First-principles data

r2SCAN run on PtCo2Ti3Si3 (Cm, #8), +1% uniaxial deformation along [001] finished: V/N = 15 Å3/atom